When tetragonal Al5CoMn4 (space group P4/mmm, tetragonal) is calculated with DFT-r2SCAN, the net moment is 0.00 μB/formula unit.